Simulation summary

r2SCAN run on CsK₂PdF₅ in P4/mbm finished: shear modulus = 16.2 GPa, Young's modulus = 41.6 GPa, Poisson ratio = 0.28, density = 4.12 g/cm³, hydrostatic bulk modulus = 31.4 GPa, universal anisotropy index = 0.12
PET-OMat-S (machine-learned potential) run on HfTiMoAg in P4mm finished: formation energy = -0.10 eV per atom
r2SCAN run on Fe₆Ge₂Si in P6̄2m finished: electrons per atom (filled shells, Si 3p) = 3.1, band centre from the Fermi level (filled shells, Si 3p) = -4.91 eV
HSE06 run on BiCoF₆ in P1̄ finished: sizes of the largest moments within atomic spheres (Co) = 3.22 μB
r2SCAN+U run on Ag₃In₂V₃O₁₂ in Ia3̄d, temperature: 300 finished: lattice thermal conductivity along c at 300 K by the Boltzmann equation in r2SCAN+U = 1.10 W/(m K)
PBEsol run on Ba₄MnCuSi₆ in Fmm2 (remark: not the ground state) finished: formation energy = -0.37 eV per atom
r2SCAN+rVV10 run on selenious anhydride (SeO₂) in P2₁, (101̄) surface finished: surface ionization energy = 7.77 eV
r2SCAN run on LiAg₂VS₄ in I4̄2m finished: theoretical band gap = 0.55 eV
r2SCAN run on BaSrCaSeO₆ in F4̄3m finished: field gradient Vzz (Ba) = 0.00 ×10²¹ V/m², field gradient Vzz (Sr) = 0.00 ×10²¹ V/m², field gradient Vzz (Ca) = 0.00 ×10²¹ V/m², field gradient Vzz (Se) = 0.00 ×10²¹ V/m², field gradient Vzz (O) = 13.9 ×10²¹ V/m², field gradient's asymmetry (O) = 0.11
r2SCAN+rVV10 run on NaLi2CuBr4 in I-42m finished: nearest neighbours (Cu–Br) = 2.45 Å, nearest neighbours (Li–Br) = 2.53 Å, nearest neighbours (Na–Br) = 2.78 Å
r2SCAN run on Fe₃Sn₂S₂ in R3̄m finished: interband ε2 (3 eV) = 12, interband ε2 (5 eV) = 8.8
r2SCAN + SOC run on MgTiN₂ in Pnma, positive charge carriers (holes) (remark: The undoped crystal's own electrons and holes change the coefficient by 10 μV/K or more up to 10¹⁸ per cm³ at 900 K, and the second set's often at heavier doping and lower temperature too. Those values hang on the gap, and on giving electrons and holes the same relaxation time. r2SCAN usually makes a gap too narrow. HSE06 gives these bands a gap of 1.65 eV) finished: Seebeck coefficient at 300 K (doping 1e+18 per cm³) = 400 μV/K, Seebeck coefficient at 300 K (doping 1e+19 per cm³) = 210 μV/K, Seebeck coefficient at 300 K (doping 1e+20 per cm³) = 68 μV/K